Computed values

Crystal & Space group & System & Functional & d$_{max}$ from C to its first coordination shell [Å] & Strain perpendicular to the (001) plane [%] \\
\hline
Ge$_{8}$SiC & Imm2 & -1.2% biaxial strain in the (001) plane & r2SCAN & 2.170 & 0.835 \\